Calculated properties

With r²SCAN, we obtain for CuAuSi (space group F-43m) a unscreened plasma energy of free electrons of 8.90 eV, a lowest plasmon of 13.78 eV, a plasmonic quality −ε1/ε2 at 633 nm of 7.0, a sunlight absorbed by an opaque piece of 17 %, a daylight through a 10 nm film of 63 % and a mean interband ε2 from 800 to 2500 nm of 15. Calculations on SrCuZn2 (space group R-3m, #166) with r²SCAN yield a unscreened plasma energy of free electrons of 6.04 eV, a least unscreened plasma energy over polarisations of 3.15 eV, a lowest plasmon of 10.36 eV, a plasmonic quality −ε1/ε2 at 633 nm of 1.0, a sunlight absorbed by an opaque piece of 31 % and a daylight through a 10 nm film of 50 %. Calculations on TmFe2Si2 (space group I4/mmm, #139) with r²SCAN yield a unscreened plasma energy of free electrons of 4.06 eV, a least unscreened plasma energy over polarisations of 3.55 eV, a lowest plasmon of 17.30 eV, a sunlight absorbed by an opaque piece of 47 %, a daylight through a 10 nm film of 31 % and a width of hyperbolic range of 0.00 eV. With r²SCAN, we obtain for MgHfIn2 (space group P4/mmm) a unscreened plasma energy of free electrons of 4.78 eV, a least unscreened plasma energy over polarisations of 4.63 eV, a lowest plasmon of 13.36 eV, a sunlight absorbed by an opaque piece of 38 %, a daylight through a 10 nm film of 14 % and a width of hyperbolic range of 0.00 eV. Calculations on Ti4Ta2WMo2 (space group P-1) with r²SCAN yield a unscreened plasma energy of free electrons of 4.15 eV, a least unscreened plasma energy over polarisations of 3.67 eV, a lowest plasmon of 10.21 eV, a plasmonic quality −ε1/ε2 at 633 nm of 0.24, a sunlight absorbed by an opaque piece of 37 % and a daylight through a 10 nm film of 24 %. With r²SCAN, we obtain for MgHfRuPt (space group F-43m, #216) a unscreened plasma energy of free electrons of 2.23 eV, a lowest plasmon of 14.34 eV, a plasmonic quality −ε1/ε2 at 633 nm of 0.08, a sunlight absorbed by an opaque piece of 42 %, a daylight through a 10 nm film of 35 % and a mean interband ε2 from 800 to 2500 nm of 55. With r²SCAN, we obtain for Ba3Pt7Au2 (space group R-3m, #166) a unscreened plasma energy of free electrons of 2.86 eV, a least unscreened plasma energy over polarisations of 2.49 eV, a lowest plasmon of 11.71 eV, a plasmonic quality −ε1/ε2 at 633 nm of 0.08, a sunlight absorbed by an opaque piece of 46 % and a daylight through a 10 nm film of 22 %. With r²SCAN, we obtain for GaAl5 (space group P-3m1, #164) a unscreened plasma energy of free electrons of 11.39 eV, a lowest plasmon of 15.39 eV, a plasmonic quality −ε1/ε2 at 633 nm of 1.9, a sunlight absorbed by an opaque piece of 9 %, a daylight through a 10 nm film of 7 % and a width of hyperbolic range of 0.00 eV. Calculations on CaYAu4 (space group Amm2, #38) with r²SCAN yield a unscreened plasma energy of free electrons of 4.50 eV, a least unscreened plasma energy over polarisations of 4.03 eV, a lowest plasmon of 10.69 eV, a plasmonic quality −ε1/ε2 at 633 nm of 0.27, a sunlight absorbed by an opaque piece of 40 % and a daylight through a 10 nm film of 30 %. Calculations on La2Pt4AgAl3 (space group P-4m2) with r²SCAN yield a unscreened plasma energy of free electrons of 4.09 eV, a least unscreened plasma energy over polarisations of 2.94 eV, a lowest plasmon of 12.44 eV, a plasmonic quality −ε1/ε2 at 633 nm of 0.41, a sunlight absorbed by an opaque piece of 39 % and a daylight through a 10 nm film of 37 %. With r²SCAN, we obtain for Ba2Pd2Sn (space group Immm, #71) a unscreened plasma energy of free electrons of 3.57 eV, a least unscreened plasma energy over polarisations of 1.54 eV, a lowest plasmon of 9.12 eV, a sunlight absorbed by an opaque piece of 48 %, a daylight through a 10 nm film of 35 % and a width of hyperbolic range of 0.00 eV. Calculations on Ni3PdGe4 (space group Pm, #6) with r²SCAN yield a unscreened plasma energy of free electrons of 4.92 eV, a least unscreened plasma energy over polarisations of 4.33 eV, a lowest plasmon of 18.52 eV, a sunlight absorbed by an opaque piece of 43 %, a daylight through a 10 nm film of 21 % and a width of hyperbolic range of 0.00 eV. With r²SCAN, we obtain for Ti2NiPdAu2Al2 (space group P-4m2, #115) a unscreened plasma energy of free electrons of 4.32 eV, a least unscreened plasma energy over polarisations of 4.19 eV, a lowest plasmon of 14.06 eV, a sunlight absorbed by an opaque piece of 48 %, a daylight through a 10 nm film of 31 % and a width of hyperbolic range of 0.00 eV. With r²SCAN, we obtain for HoRhSi (space group Pnma, #62) a unscreened plasma energy of free electrons of 3.03 eV, a least unscreened plasma energy over polarisations of 2.57 eV, a lowest plasmon of 16.85 eV, a sunlight absorbed by an opaque piece of 50 %, a daylight through a 10 nm film of 28 % and a width of hyperbolic range of 0.00 eV. With r²SCAN, we obtain for DyPdSn (space group Pnma, #62) a unscreened plasma energy of free electrons of 3.82 eV, a least unscreened plasma energy over polarisations of 3.54 eV, a lowest plasmon of 13.82 eV, a sunlight absorbed by an opaque piece of 50 %, a daylight through a 10 nm film of 37 % and a width of hyperbolic range of 0.00 eV. With r²SCAN, we obtain for Ba3Pd4Zn2In2 (space group P-3m1, #164) a unscreened plasma energy of free electrons of 3.71 eV, a least unscreened plasma energy over polarisations of 2.89 eV, a lowest plasmon of 6.40 eV, a plasmonic quality −ε1/ε2 at 633 nm of 0.51, a sunlight absorbed by an opaque piece of 39 % and a daylight through a 10 nm film of 34 %. With r²SCAN+rVV10, we obtain for BaBiSb (space group Cmcm) a unscreened plasma energy of free electrons of 4.33 eV, a least unscreened plasma energy over polarisations of 0.75 eV, a lowest plasmon of 11.48 eV, a sunlight absorbed by an opaque piece of 46 %, a daylight through a 10 nm film of 44 % and a width of hyperbolic range of 0.53 eV. With r²SCAN, we obtain for TaNbRhAu (space group P4mm) a unscreened plasma energy of free electrons of 4.14 eV, a least unscreened plasma energy over polarisations of 2.88 eV, a lowest plasmon of 14.42 eV, a sunlight absorbed by an opaque piece of 42 %, a daylight through a 10 nm film of 16 % and a width of hyperbolic range of 0.00 eV. Calculations on Hf3Mn2In (space group P4/mmm, #123) with r²SCAN yield a unscreened plasma energy of free electrons of 2.85 eV, a least unscreened plasma energy over polarisations of 1.68 eV, a lowest plasmon of 15.32 eV, a sunlight absorbed by an opaque piece of 47 %, a daylight through a 10 nm film of 16 % and a width of hyperbolic range of 0.06 eV. With r²SCAN, we obtain for Ce5Fe2B6 (space group R-3m) a unscreened plasma energy of free electrons of 1.35 eV, a least unscreened plasma energy over polarisations of 0.68 eV, a lowest plasmon of 15.17 eV, a sunlight absorbed by an opaque piece of 44 %, a daylight through a 10 nm film of 21 % and a width of hyperbolic range of 0.00 eV. Calculations on TaVRh (space group P4mm, #99) with r²SCAN yield a unscreened plasma energy of free electrons of 4.24 eV, a least unscreened plasma energy over polarisations of 2.08 eV, a lowest plasmon of 10.29 eV, a plasmonic quality −ε1/ε2 at 633 nm of 0.09, a sunlight absorbed by an opaque piece of 37 % and a daylight through a 10 nm film of 17 %. With r²SCAN, we obtain for Ba2Au3ZnIn4 (space group P-4m2, #115) a unscreened plasma energy of free electrons of 4.64 eV, a least unscreened plasma energy over polarisations of 3.80 eV, a lowest plasmon of 10.20 eV, a plasmonic quality −ε1/ε2 at 633 nm of 0.71, a sunlight absorbed by an opaque piece of 36 % and a daylight through a 10 nm film of 32 %. With r²SCAN, we obtain for Sc3Ru3GeSi2 (space group P-62m, #189) a unscreened plasma energy of free electrons of 2.68 eV, a least unscreened plasma energy over polarisations of 0.87 eV, a lowest plasmon of 19.06 eV, a sunlight absorbed by an opaque piece of 46 %, a daylight through a 10 nm film of 26 % and a width of hyperbolic range of 0.19 eV. Calculations on Zr2TaMo3 (space group R-3m) with r²SCAN yield a unscreened plasma energy of free electrons of 4.57 eV, a least unscreened plasma energy over polarisations of 4.05 eV, a lowest plasmon of 10.15 eV, a sunlight absorbed by an opaque piece of 36 %, a daylight through a 10 nm film of 11 % and a width of hyperbolic range of 0.00 eV.